Ca6Te5 (C2/m); r2SCAN+SOC; spin splitting of the valence band: 0.00 meV; valence-band spin-splitting constant: 0.00 eV Å; conduction-electron spin splitting: 0.00 meV; spin-splitting coefficient α for conduction electrons: 0.00 eV Å
K(NH3)2Cl (C2/c); r2SCAN+SOC; spin splitting of the valence band: 0.00 meV; valence-band spin-splitting constant: 0.00 eV Å; conduction-electron spin splitting: 0.00 meV; spin-splitting coefficient α for conduction electrons: 0.00 eV Å
CsBiGeS4 (P21/c); r2SCAN+SOC; spin splitting of the valence band: 0.00 meV; valence-band spin-splitting constant: 0.00 eV Å; conduction-electron spin splitting: 0.00 meV; spin-splitting coefficient α for conduction electrons: 0.00 eV Å
C7H7ClN2 (P-1); r2SCAN+SOC; spin splitting of the valence band: 0.00 meV; valence-band spin-splitting constant: 0.00 eV Å; conduction-electron spin splitting: 0.00 meV; spin-splitting coefficient α for conduction electrons: 0.00 eV Å
VHSe2 (R3m); r2SCAN+SOC; spin splitting of the valence band: 1 meV; conduction-electron spin splitting: 10 meV
MgIn2SnO6 (R3); r2SCAN+SOC; spin splitting of the valence band: 7 meV; conduction-electron spin splitting: 0.00 meV
Li3VO4·8H2O (Pc); r2SCAN+SOC; spin splitting of the valence band: 0.00 meV; conduction-electron spin splitting: 0.00 meV
KBa2LaF8 (I-4m2); r2SCAN+SOC; spin splitting of the valence band: 0.00 meV; conduction-electron spin splitting: 10 meV
C11H12O5N2 (P1); r2SCAN+SOC; spin splitting of the valence band: 0.00 meV; conduction-electron spin splitting: 0.00 meV
Ra2B2O5 (P-1); r2SCAN+SOC; spin splitting of the valence band: 0.00 meV; valence-band spin-splitting constant: 0.00 eV Å; conduction-electron spin splitting: 0.00 meV; spin-splitting coefficient α for conduction electrons: 0.00 eV Å
Sr2TaN3 (C2/c); r2SCAN+SOC; spin splitting of the valence band: 0.00 meV; valence-band spin-splitting constant: 0.00 eV Å; conduction-electron spin splitting: 0.00 meV; spin-splitting coefficient α for conduction electrons: 0.00 eV Å
Fr2CuScCl6 (Fm-3m); r2SCAN+SOC; spin splitting of the valence band: 0.00 meV; valence-band spin-splitting constant: 0.00 eV Å; conduction-electron spin splitting: 0.00 meV; spin-splitting coefficient α for conduction electrons: 0.00 eV Å
Rb4Ag2BiSb (Amm2); r2SCAN+SOC; spin splitting of the valence band: 110 meV; valence-band spin-splitting constant: 0.74 eV Å; conduction-electron spin splitting: 7 meV; spin-splitting coefficient α for conduction electrons: 0.29 eV Å
Li2ZnH4 (Pnma); r2SCAN+SOC; spin splitting of the valence band: 0.00 meV; valence-band spin-splitting constant: 0.00 eV Å; conduction-electron spin splitting: 0.00 meV; spin-splitting coefficient α for conduction electrons: 0.00 eV Å
BeS (P63mc); r2SCAN+SOC; spin splitting of the valence band: 0.00 meV; conduction-electron spin splitting: 0.00 meV
C12H14Br2I4N2Pb (P21/c); r2SCAN+SOC; spin splitting of the valence band: 0.00 meV; valence-band spin-splitting constant: 0.00 eV Å; conduction-electron spin splitting: 0.00 meV; spin-splitting coefficient α for conduction electrons: 0.00 eV Å